DFT results

When Ta1 Ti1 in Cmmm is calculated with PBE, the unit cell volume (4 atoms) is 70.68 Å³.

When Sb2 Sn2 Sr1 in R-3m is calculated with MACE-MPA-0 (machine-learned potential), the unit cell volume (hexagonal axes, 15 atoms) is 496.0 Å³.